AM05 run on Zn3S2Te in P63mc finished: hole effective mass (harmonic mean over directions) = 0.305 m_0
PBEsol run on LiGaSn2O6 in R3 finished: hole effective mass (harmonic mean over directions) = 1.825 m_0, Hill shear modulus = 82.67 GPa, Hill Young's modulus EH = 208.3 GPa, elastic stiffness constant C11 = 271.7 GPa, elastic stiffness constant C12 = 105.0 GPa